anticotunnite dilithium oxide, point defect P_O; r2SCAN, against HSE06's band edges; defect-related photoluminescence (PL) peak energy 3.58 eV; defect capture barrier E_b (classical) 3.03 eV